PET-OMat-S (machine-learned potential) run on Ga3InPSb3 [P3m1], uniaxial strain ε = -1% along [0001] finished: lowest zone-centre optic mode frequency (negative when imaginary) = 13.29 cm-1
MACE-MPA-0 (machine-learned potential) run on NbBiO4 [C2/c], (001) biaxial strain, ε_∥ = +2%, ε_⊥ = 0 finished: lowest zone-centre optic mode frequency (negative when imaginary) = 26.44 cm-1
HSE06 hybrid DFT run on Y3Au2Ga [P4/mmm], +1.5% uniaxial strain along [100], other dimensions held finished: lowest zone-centre optic mode frequency (negative when imaginary) = 45.57 cm-1
r2SCAN meta-GGA run on Co3VS4 [P-43m] finished: lowest zone-centre optic mode frequency (negative when imaginary) = 118.4 cm-1
r2SCAN meta-GGA run on CdBaOSe [P63mc], +0.75% (0001) biaxial strain finished: lowest zone-centre optic mode frequency (negative when imaginary) = 41.87 cm-1, ε_∞ (isotropic average) = 4.952, static refractive index n(0) averaged over directions = 2.225, Δn (n_e − n_o) = -0.226
DFT (PBEsol) run on In3CsBr4 [Cmmm], in the TlIn3Br4 lattice finished: lowest zone-centre optic mode frequency (negative when imaginary) = -45.25 cm-1
r2SCAN meta-GGA run on Ge3Sn3C2 [Cm] finished: lowest zone-centre optic mode frequency (negative when imaginary) = 43.88 cm-1
DFT (PBEsol) run on Ir2Mg2P [P4/mbm] finished: lowest zone-centre optic mode frequency (negative when imaginary) = -191.7 cm-1
PET-OMat-S (machine-learned potential) run on Pt6FeCr [P4/mmm] finished: lowest zone-centre optic mode frequency (negative when imaginary) = 74.23 cm-1
PET-OMat-S (machine-learned potential) run on V3Zn6Al2Ga [C2/m], -1.5% biaxial strain in the (001) plane finished: lowest zone-centre optic mode frequency (negative when imaginary) = 114.0 cm-1
HSE06 hybrid DFT run on GaMg2AgO4 [I-42m] finished: lowest zone-centre optic mode frequency (negative when imaginary) = 90.58 cm-1
DFT (PBEsol) run on NbTaGe4 [C2/m] finished: lowest zone-centre optic mode frequency (negative when imaginary) = 132.9 cm-1
r2SCAN+D3(BJ) run on Hf4N4At3Br [Fmm2] finished: lowest zone-centre optic mode frequency (negative when imaginary) = 34.18 cm-1
r2SCAN meta-GGA run on K2CsSbO4 [I-42m], 5 GPa finished: lowest zone-centre optic mode frequency (negative when imaginary) = 72.87 cm-1, ε_∞ (isotropic average) = 2.827, static refractive index n(0) averaged over directions = 1.681, Δn (n_e − n_o) = -0.010
rev-vdW-DF2 run on Sr2TeBr2 [R-3m] finished: lowest zone-centre optic mode frequency (negative when imaginary) = 55.70 cm-1
DFT (PBEsol) run on Al7PSb6 [I-4m2] finished: lowest zone-centre optic mode frequency (negative when imaginary) = 41.58 cm-1
PET-OMat-S (machine-learned potential) run on monoclinic Mo2HfO8 [C2/c], uniaxial strain ε = +1.5% along [100] finished: lowest zone-centre optic mode frequency (negative when imaginary) = 64.00 cm-1
HSE06 hybrid DFT run on Mo5Ta [Cmmm], +2% (001) biaxial strain finished: lowest zone-centre optic mode frequency (negative when imaginary) = 153.4 cm-1
DFT (PBEsol) run on LiTiRhGe [F-43m] finished: lowest zone-centre optic mode frequency (negative when imaginary) = 201.2 cm-1, ε_∞ (isotropic average) = 19.90, static refractive index n(0) averaged over directions = 4.461, Δn (n_e − n_o) = 0.000
WC run on LuCsS2 [P63/mmc] finished: lowest zone-centre optic mode frequency (negative when imaginary) = 37.31 cm-1
DFT (PBEsol) run on TiLa2SrO6 [C2/m] finished: lowest zone-centre optic mode frequency (negative when imaginary) = -51.67 cm-1, ε_∞ (isotropic average) = 5.149, static refractive index n(0) averaged over directions = 2.269
SevenNet-l3i5 (machine-learned potential) run on CoLuGe3 [I4mm] finished: lowest zone-centre optic mode frequency (negative when imaginary) = 58.99 cm-1
PET-OMat-S+D3(BJ) (machine-learned potential) run on TiZrHfS6 [P3m1], uniaxial strain ε = -0.75% along [11-20] finished: lowest zone-centre optic mode frequency (negative when imaginary) = -42.13 cm-1
r2SCAN meta-GGA run on PbAg2SrS4 [I-42m], +1.5% strain along [100], no Poisson relaxation finished: lowest zone-centre optic mode frequency (negative when imaginary) = 60.30 cm-1
BEEF-vdW run on RbKCd2As2 [P-3m1] finished: lowest zone-centre optic mode frequency (negative when imaginary) = 34.93 cm-1
HSE12 run on δ′-NbN [P63/mmc], -1.6% uniaxial strain along [0001] finished: lowest zone-centre optic mode frequency (negative when imaginary) = 190.7 cm-1
MACE-MPA-0 (machine-learned potential) run on ZnPtAgMg [F-43m] finished: lowest zone-centre optic mode frequency (negative when imaginary) = 86.90 cm-1
rVV10 run on GeIBr2 [C2/m], 6 GPa finished: lowest zone-centre optic mode frequency (negative when imaginary) = 38.54 cm-1
r2SCAN meta-GGA run on MgGa2GeN4 [I-42m], -0.5% uniaxial strain along [001] finished: lowest zone-centre optic mode frequency (negative when imaginary) = 208.2 cm-1
DFT-LDA run on PdCoAs [Pnma] finished: lowest zone-centre optic mode frequency (negative when imaginary) = 96.33 cm-1
HSE06 hybrid DFT run on AlInMn2 [P4/mmm], in the Mn2InGa lattice (remark: doubtful) finished: lowest zone-centre optic mode frequency (negative when imaginary) = 87.60 cm-1
r2SCAN meta-GGA run on Ag3Pt [Pm-3m], uniaxial strain ε = -1% along [001] finished: lowest zone-centre optic mode frequency (negative when imaginary) = 109.0 cm-1